compound & symmetry & functional & result \\
\hline
rubidium tetrafluoroaluminate (RbAlF$_4$) & P-62m & r2SCAN meta-GGA & cell volume V 262.3 Å³; number of atoms in the cell 18; volume per atom 14.57 Å³ \\
CuPd2O4 & Fd-3m & r2SCAN meta-GGA & cell volume V (Z = 8) 637.8 Å³; volume per atom 11.39 Å³ \\
W2Ru5SnB2 & P4/mbm & DFT (PBE) & cell volume V (Z = 2) 265.0 Å³; volume per atom 13.25 Å³ \\
LiGeAsTe & Pca2$_1$ & r2SCAN meta-GGA & cell volume V (16 atoms) 423.0 Å³; volume per atom 26.44 Å³ \\
SrZn$_2$Sb$_2$ & P-3m1 & vdW-DF-cx & cell volume V 133.0 Å³; number of formula units Z 1 \\
Cu2ZnGeS4 & Ama2, no. 40 & r2SCAN meta-GGA & cell volume V (Z = 4) 593.1 Å³ \\
TiNbN$_2$ & R-3m & DFT (PBE) & cell volume V (hexagonal axes) 122.3 Å³; number of formula units Z 3 \\
MgLiCuZn & F-43m & r2SCAN meta-GGA & cell volume V (Z = 4) 239.1 Å³; volume per atom 14.95 Å³ \\
delafossite copper indium oxide & - & DFT (PBEsol) & cell volume V (hexagonal axes) 162.5 Å³; number of atoms in the cell 12 \\
Sc$_4$Rh$_2$PtSn & R-3m & r2SCAN meta-GGA & cell volume V (hexagonal axes) 439.4 Å³; number of formula units Z 3 \\
arsenic dioxide (AsO$_2$) & Pnma & HSE06+D3 & cell volume V (Z = 8) 321.4 Å³ \\
ScLa$_2$Ga$_3$ & P4/mmm & HSE06 hybrid DFT & cell volume V (Z = 1) 143.9 Å³ \\
Bi$_2$Te$_2$O$_5$(TeO$_3$)$_2$ & P2$_1$/c & r2SCANh & cell volume V 1057 Å³; number of atoms in the cell 68; volume per atom 15.55 Å³ \\
TiMo2SiC2 & P63/mmc & r2SCAN+SOC & cell volume V 140.6 Å³; number of formula units Z 2 \\
Zn$_2$Al$_3$ & P-1 & DFT (PBE) & cell volume V 81.07 Å³; number of atoms in the cell 5 \\
KNaCaNbAs$_3$ & Pnma & r2SCAN meta-GGA & cell volume V 754.0 Å³; number of atoms in the cell 28 \\